DFT results

We ran HSE06+D3 on C2MgN2Se2 [#14] and found that its minimum first-shell distance around C is 1.164 angstrom and its longest center-to-vertex distance in the C coordination polyhedron is 1.164 angstrom.